DFT results

According to DFT-PBEsol, AlH3 (R-3c) (-1% biaxial strain in the (10-10) plane) has a lattice parameter c of 11.62 angstrom, a calculated density of 1.610 g cm⁻³, a ⟨dNN⟩ of 1.717 angstrom, a shortest Al–neighbor distance in the first coordination shell of 1.715 angstrom, a maximum first-shell bond length around aluminum of 1.721 angstrom and a lattice strain Δd/d0 of the (10-10) planes of 0.235 %. As measured, unstrained AlH3 (R-3c) has a density of 1.48 g/cm³. As measured, unstrained AlH3 (hexagonal, R-3c) has c = 11.81 Å.

At the HSE06@PBE level, rock-salt FK shows a computed band gap of 8.45 eV. Measurements on it find a band gap of 11.0 eV (NaCl structure, approximate value).

According to r2SCAN+rVV10, RbNa2BP2 (I4/mmm) has a computed band gap of 2.22 eV.

At the PBEsol+DMFT at 600 K with a fixed double counting, paramagnetic level, CuSnVS4 (Imma) (double counting: fixed, kelvin: 600) shows an energy gap from paramagnetic DMFT of 0.0 eV, a largest PM-state long-lived site magnetic moment along one axis calculated with DMFT of 2.1 Bohr magnetons and a largest DMFT instantaneous on-site magnetic moment (z component) of 2.46 Bohr magnetons.

According to DFT-PBEsol, Ge (pressure: 3 GPa) has an isotropic shear modulus μ (Hill approximation) of 51.10 GPa, a Young's modulus E in the Hill approximation of 126.8 GPa, an elastic stiffness constant C11 of 130.5 GPa, an elastic stiffness constant C12 of 57.15 GPa and an elastic stiffness constant C44 of 63.80 GPa. As measured, Ge (Fd-3m) at ambient pressure has a Young's modulus of 141 GPa (orientation average) and a C12 of 48 GPa (single crystal, 300 K). As measured, Ge (cubic, Fd-3m) at ambient pressure has a C11 of 129 GPa (single crystal, 298 K) and a C44 of 67 GPa (single crystal, 298 K, adiabatic). As measured, Ge (diamond cubic, Fd-3m) at ambient pressure has a shear modulus of 52 GPa (300 K, square root of c44(c11-c12)/2 from single-crystal constants).

According to DFT-PBE, Se substituting for Te in Na2Te (Pnma) (1 in 8) has a lattice constant a of 7.901 angstrom, a lattice constant b of 4.777 angstrom, a lattice parameter c of 9.319 angstrom, a mean dopant-site bond length (CN = 9) of 3.177 angstrom and a change in average atomic volume of -2.150 %.

At the a learned potential, on a structure that the potential relaxed and DFT didn't level, Li2Ca5B2N6 (C2/m) shows a MLIP-relaxed volume (no DFT relaxation) of 13.60 Å^3/atom, a formation energy from a machine-learning potential on its own relaxed structure without DFT relaxation of -0.994 eV atom⁻¹ and a ML-potential decomposition energy (negative if stable, structure relaxed by the potential and not by DFT) of 88 meV/atom.

At the r2SCAN+U level, Co4OCl6 (F-43m) shows a calculated density of 3.01 g cm⁻³.

According to DFT-r2SCAN, Ba2O6ReTi (Fm-3m, no. 225) has a calculated density of 7.75 g cm⁻³, an atomization energy per atom of 6.21 eV atom⁻¹ and a N(EF) of 0.088 per eV per atom.

At the PBEsol+DMFT at 600 K with a fixed double counting level, NiS4 (P2/m, no. 10) (double counting: fixed, kelvin: 600) shows a proportion of states on the magnetic ions at the poorer edge of the DMFT band gap, defined as 0 if the gap is absent or set by a broad band of 0.0 %.

According to DFT-PBE, BO6Tb3 (Cmc21, no. 36) has a calculated density of 7.66 g cm⁻³ and an energy relative to competing phases of 80 meV/atom.

At the DFT-PBE level, C2GaV (P3m1, no. 156) (-1.5% [0001] uniaxial strain) shows an effective mass of electrons of 5.00 m_0.

At the DFT-r2SCAN level, ordered Hf0.5Ti0.5C (I41/amd, no. 141) shows a min. optical phonon freq. at Γ (imag. as negative) of 171.7 cm-1.

According to DFT-PBEsol, rutile O2Sn (P42/mnm, no. 136) (pressure: 4 GPa) has a relative volume variation of -2.011 %.

According to DFT-r2SCAN, C2Sc (P6/mmm, no. 191) (cell parameters taken from ScB2) has a ⟨dNN⟩ of 2.053 angstrom and an avg. NN distance at the C site (3 neighbors) of 1.815 angstrom.

According to DFT-r2SCAN, MoO4Pt (C2/c, no. 15) has a B0 of 79 GPa.